Computed values

We ran r²SCAN on SrCdOTe (P63mc) and found that its harmonic average of the effective mass of holes over crystal directions is 0.355 m_e.
We ran r2SCAN+D3(BJ) on CCl3F3Si (C2/m) (remark: doubtful) and found that its harmonic average of the effective mass of holes over crystal directions is 3.345 m_e.
We ran r²SCAN on CsLaSe2 (R-3m) and found that its harmonic average of the effective mass of holes over crystal directions is 0.687 m_e.
When a 2D sheet of vanadium(V) oxide (P21/c) (2 layers) is calculated with rVV10 (remark: doubtful), the harmonic average of the effective mass of holes over crystal directions is 5.130 m_e.
When MgCd2ZnTe4 (I-4) is calculated with GGA-PBEsol, the harmonic average of the effective mass of holes over crystal directions is 0.220 m_e, the polycrystalline shear modulus in the Voigt-Reuss-Hill approximation is 15.18 GPa, the VRH-averaged elastic modulus E is 40.64 GPa, the stiffness matrix element C11 is 54.21 GPa and the stiffness matrix element C12 is 35.55 GPa.
When ZrSi2GeO8 (Cm) is calculated with r²SCAN, the harmonic average of the effective mass of holes over crystal directions is 2.545 m_e.
When TeAsI (P3m1) is calculated with PBEsol+D3(BJ), the harmonic average of the effective mass of holes over crystal directions is 0.256 m_e, the polycrystalline shear modulus in the Voigt-Reuss-Hill approximation is 24.00 GPa, the VRH-averaged elastic modulus E is 59.60 GPa, the stiffness matrix element C11 is 82.51 GPa and the stiffness matrix element C12 is 20.60 GPa.
We ran r²SCAN on Cd2GeSe4 (I-42m) and found that its harmonic average of the effective mass of holes over crystal directions is 0.761 m_e.
When C2N2S2Se (Pnma) (at 1 GPa) is calculated with rVV10, the harmonic average of the effective mass of holes over crystal directions is 1.981 m_e.
We ran r²SCAN on α-UCdO4 and found that its harmonic average of the effective mass of holes over crystal directions is 1.461 m_e.
We ran r2SCAN+D3(BJ) on C2H5O3Re (P21/c) (remark: doubtful) and found that its harmonic average of the effective mass of holes over crystal directions is 5.058 m_e.
When C6H12N2S4 (P-1) (at 2 GPa) is calculated with LDA (remark: doubtful: the gap is so narrow that the bands may be inverted), the harmonic average of the effective mass of holes over crystal directions is 1.705 m_e.
When Ga2AlIn2N5 (R3m) is calculated with r²SCAN, the harmonic average of the effective mass of holes over crystal directions is 0.404 m_e.
We ran r²SCAN on Ag2HgGeS2Se2 (Fmm2) (remark: doubtful: the gap is so narrow that the bands may be inverted) and found that its harmonic average of the effective mass of holes over crystal directions is 0.141 m_e.
When CdAt2 (R-3m) is calculated with LDA, the harmonic average of the effective mass of holes over crystal directions is 0.607 m_e.
We ran HSE06+D3 on nitrogen (P63/mmc) (-2% biaxial strain in the (0001) plane) (remark: doubtful) and found that its harmonic average of the effective mass of holes over crystal directions is 3.387 m_e.